Simulation summary

When SbGa3P4 (P3m1) is calculated with mBEEF, the unit cell volume (8 atoms) is 183.5 Å³. When La2Sb (I4/mmm) is calculated with r²SCAN, the unit cell volume (Z = 4) is 396.2 Å³ and the volume per atom is 33.02 Å³.